With DFT (PBEsol), we obtain for Zr$_{4}$TaAl in Amm2 a unit cell volume (Z = 2) of 242.2 Å³.
With r2SCAN meta-GGA, we obtain for SrCd$_{2}$PbTeSe$_{3}$ in Pm a conventional cell volume of 255.9 Å³ and a number of atoms in the cell of 8.
With DFT (PBEsol), we obtain for La4Pt3Pb in Pmm2 a unit cell volume of 210.2 Å³ and a number of formula units Z of 1.
Calculations on cubic perovskite TlCaF$_{3}$ with HSE06 hybrid DFT yield a conventional cell volume of 90.10 Å³, a number of formula units Z of 1 and a volume per atom of 18.02 Å³.
With r2SCAN+rVV10, we obtain for Cu$_{5}$SbCl$_{12}$ in C2/m a unit-cell volume (36 atoms) of 792.4 Å³ and a volume per atom of 22.01 Å³.
Calculations on C$_{4}$H in P$\bar{3}$m1 with r2SCAN+rVV10 yield a unit cell volume (10 atoms) of 59.20 Å³.
Calculations on Ge$_{5}$Si in P3m1 with Tersoff (force field) yield a unit cell volume (Z = 1) of 133.0 Å³.
With HSE06 hybrid DFT, we obtain for hexagonal Hf4AgN2S in P-6m2, #187 a cell volume of 121.5 Å³ and a number of atoms in the cell of 8.